According to r2SCAN+rVV10, Pa(OH)₅·H₂O [#8] has a cell volume V of 472.6 Å³, a number of atoms in the cell of 56 and a volume per atom of 8.440 Å³.
According to PBE, LaSBr (lanthanum sulfide bromide) [#129] has a unit cell volume of 174.1 Å³ and a number of atoms in the cell of 6.
According to r2SCAN+rVV10, Sc9As5O5 [P4/n] has a volume of the conventional unit cell (Z = 2) of 631.9 Å³.
According to rev-vdW-DF2, Ti₄RhPd [#123] has a conventional cell volume (6 atoms) of 93.43 Å³.
According to r2SCAN+rVV10, NbMoSeTe₃ [#156] has a volume of the conventional unit cell (6 atoms) of 152.3 Å³.
At the r2SCAN+D3(BJ) level, KRb3Se2Br6Cl6 [R3m] shows a volume of the unit cell (hexagonal axes, 54 atoms) of 1600 Å³.
At the HSE06 level, HfTi₃C₃Si [#160] shows a unit cell volume (hexagonal axes) of 290.9 Å³ and a number of atoms in the cell of 24.
According to PBEsol, calcite-type zinc carbonate has a unit cell volume (hexagonal axes, Z = 6) of 280.0 Å³ and a volume per atom of 9.334 Å³.
At the PBEsol level, Ga₄Al₃As₆P [#119] shows a unit cell volume of 627.7 Å³ and a number of atoms in the cell of 28.
At the PBE level, wurtzite aluminum nitride [#186] shows a unit cell volume (Z = 2) of 42.39 Å³.
According to PBEsol, Ba2CuAgCd2S5 [Cm] has a volume of the unit cell of 498.1 Å³ and a number of atoms in the cell of 22.
At the r2SCAN+U+rVV10 level, CrVO₅ [#11] shows a unit-cell volume of 153.6 Å³, a number of atoms in the cell of 14 and a volume per atom of 10.97 Å³.